Calculated properties

Task: estimate the revTPSS result for Fe3NiO4 [Pm-3m] (remark: another spin order may be lower).
Answer: total magnetic moment per formula unit 14.00 μB